Simulation summary

Compound  Space group  Theory  Result
C40 TaSi2  P6222  PBEsol  unit cell volume 128.9 Å³; number of atoms in the cell 9
ZnCdSi2As4  I-4  PBEsol  unit cell volume 361.0 Å³; number of atoms in the cell 16
PbH3Cl  Cmc21  vdW-DF  unit-cell volume 400.9 Å³; number of formula units Z 4; volume per atom 20.05 Å³
Ga5NP4  Imm2  PET-OMAD-S (machine-learned potential)  unit cell volume (Z = 2) 360.6 Å³
PbInAu4Sb2  Fmmm, No. 69  r2SCAN  unit cell volume 757.5 Å³; number of atoms in the cell 32
TaRb2FrO4  I-42m, No. 121  r2SCAN+D3(BJ)-ATM  cell volume V (16 atoms) 376.6 Å³
Nb2Mn5O12  R-3, No. 148  r2SCAN  unit cell volume (hexagonal axes, Z = 3) 619.0 Å³; volume per atom 10.86 Å³
Nd10OSe14  I41/acd  revPBE+D3  unit cell volume (Z = 8) 4934 Å³
K2CoO3  P-1  r2SCAN+U  unit cell volume 204.4 Å³; number of formula units Z 2; volume per atom 17.03 Å³
Mo3Na2S13  Cm, No. 8  r2SCAN  unit cell volume (Z = 2) 916.2 Å³; volume per atom 25.45 Å³
Hf3Co2Si4  C2/m, No. 12  PBEsol  volume of the unit cell (Z = 2) 263.6 Å³
Ga3In  I4/mmm, No. 139  r2SCAN  unit cell volume (8 atoms) 160.7 Å³